compound  space group  method  result
BaGe2O4  P21/c  r2SCAN  volume of the unit cell (Z = 4) 495.0 Å³
LiBi  P4/mmm  PET-OMat-S (machine-learned potential)  unit cell volume 48.46 Å³; number of formula units Z 1
CoCr2Se4  C2/m  PBEsol  conventional cell volume (Z = 2) 240.7 Å³
Ti4CdAg  Pmmn  PET-OMat-S (machine-learned potential)  unit cell volume (12 atoms) 213.9 Å³